First-principles data

1. GaNiRhLi [#216]: TM volume of the unit cell (16 atoms) 190.6 Å³
2. ScSrGe [#139]: DFT (PBE) volume of the unit cell 331.4 Å³, number of formula units Z 4
3. AlCu$_{2}$Co$_{2}$Ni [#44]: PET-OMat-S (machine-learned potential) volume of the unit cell 140.8 Å³, number of formula units Z 2
4. NiNb2O6 [Pbcn]: r2SCAN+U volume of the unit cell 403.2 Å³, number of formula units Z 4
5. SnNiCu$_{2}$ [#225]: DFT (PBEsol) volume of the unit cell (16 atoms) 213.6 Å³
6. Mo$_{2}$Si [#140]: r2SCAN meta-GGA volume of the unit cell (12 atoms) 173.5 Å³
7. KBaCo2O4 [P21]: r2SCAN+U volume of the unit cell (16 atoms) 258.7 Å³
8. Y$_{3}$C$_{2}$ [#164]: r2SCAN+rVV10 volume of the unit cell (5 atoms) 105.0 Å³
9. VFe4As4 [C2/m]: DFT (PBEsol) volume of the unit cell 249.8 Å³, number of atoms in the cell 18
10. Co2Pt2NiRh2 [Pm]: SevenNet-l3i5 (machine-learned potential) volume of the unit cell 187.4 Å³, number of atoms in the cell 14
11. Ni$_{2}$Tl$_{3}$Cs$_{4}$F$_{11}$ [#139]: r2SCAN+U volume of the unit cell (40 atoms) 792.4 Å³, volume per atom 19.81 Å³
12. Ni$_{4}$SiHf$_{3}$ [#6]: PET-OMat-S (machine-learned potential) volume of the unit cell 120.1 Å³, number of formula units Z 1
13. Pb$_{2}$ScSbO$_{6}$ [#139]: r2SCAN meta-GGA volume of the unit cell 266.3 Å³, number of atoms in the cell 20
14. ZnMg$_{5}$O$_{6}$ [#10]: PET-OMat-S (machine-learned potential) volume of the unit cell 116.8 Å³, number of formula units Z 1
15. PtTi$_{3}$Si$_{4}$ [#11]: PET-MAD-S 1.6 (machine-learned potential) volume of the unit cell (16 atoms) 237.6 Å³
16. MoHfP [#189]: r2SCAN meta-GGA volume of the unit cell (9 atoms) 140.5 Å³, volume per atom 15.61 Å³
17. NbAs (niobium arsenide) [#109]: r2SCAN meta-GGA volume of the unit cell (8 atoms) 140.6 Å³
18. Zn$_{7}$Mg$_{2}$ [#166]: r2SCAN meta-GGA volume of the unit cell (hexagonal axes, Z = 6) 859.7 Å³
19. HfSn$_{2}$GeN$_{4}$ [#8]: r2SCAN+D3(BJ) volume of the unit cell (Z = 2) 242.6 Å³
20. MnLiBr$_{4}$ [#14]: HSE06 hybrid DFT volume of the unit cell 314.9 Å³, number of formula units Z 2
21. AlIn$_{3}$N$_{2}$Sb$_{2}$ [#25]: DFT (PBEsol) volume of the unit cell 176.2 Å³, number of atoms in the cell 8
22. 3R-molybdenum diselenide: rev-vdW-DF2 volume of the unit cell (hexagonal axes) 184.9 Å³, number of formula units Z 3
23. Fe7Pt [Cmmm]: MACE-MPA-0 (machine-learned potential) volume of the unit cell 201.2 Å³, number of formula units Z 2
24. GaAl6 [Pbcm]: r2SCAN meta-GGA volume of the unit cell 481.0 Å³, number of atoms in the cell 28